We ran DFT-HSE06 on BaMnO2 (I-42d) and found that its calculated band-gap energy is 2.9 eV.